r2SCAN predicts that vanadia (P4/n) has a total magnetic moment per atom of 0.00 μ_B/atom. r2SCAN+U predicts that CaBiCrO₅ (Pbca) has a total magnetic moment per atom of 0.12 μ_B/atom.